Ba2PoO5 [C2/c, monoclinic] by r2SCAN -> unit-cell volume (32 atoms) 546.2 Å³
HfGeO4 [Cmmm] by LDA -> unit-cell volume (Z = 2) 129.5 Å³
face-centered cubic Au by PBE+D3(BJ) -> unit-cell volume 68.82 Å³, number of atoms in the cell 4, volume per atom 17.20 Å³
La3BiTe2 [P-3m1] by r2SCAN+rVV10 -> unit-cell volume (12 atoms) 416.2 Å³
Sc4Mo5C9 [C2/m, monoclinic] by r2SCAN -> unit-cell volume 397.1 Å³, number of formula units Z 2
AlSe [R3m, rhombohedral] by LDA -> unit-cell volume (hexagonal axes, 12 atoms) 290.3 Å³, volume per atom 24.19 Å³
PtAg3 [Pmmm] by EAM (force field) -> unit-cell volume (Z = 1) 63.83 Å³
CaAg [Cmcm, orthorhombic] by LDA -> unit-cell volume (Z = 4) 198.2 Å³, volume per atom 24.78 Å³
Na2K2HCl3 [I4/mmm, tetragonal] by PBEsol -> unit-cell volume 400.6 Å³, number of atoms in the cell 16
SrSi [Cmcm, orthorhombic] by PBEsol -> unit-cell volume 213.9 Å³, number of formula units Z 4
Cu2InAlOSe3 [P1, triclinic] by r2SCANh -> unit-cell volume 158.4 Å³, number of atoms in the cell 8, volume per atom 19.80 Å³
ScVAlAs [Pmn21, orthorhombic] by MACE-MPA-0 (machine-learned potential) -> unit-cell volume (8 atoms) 133.6 Å³, volume per atom 16.70 Å³